Calculated properties

| Formula | Symmetry | Functional | Result |
|---|---|---|---|
| NiSnS | P213 | r2SCAN | percentage of solar radiation absorbed by an opaque slab 49 %; light transmittance τ_v of a 10 nm layer 24 %; mean imaginary part of the interband dielectric function from 800 to 2500 nm 20 |
| ordered BaCuSb₀.₅As₀.₅ | P-6m2 | r²SCAN+rVV10 | percentage of solar radiation absorbed by an opaque slab 62 %; light transmittance τ_v of a 10 nm layer 31 %; energy width ΔE of the hyperbolic window 0.00 eV; mean imaginary part of the interband dielectric function from 800 to 2500 nm 2.2 |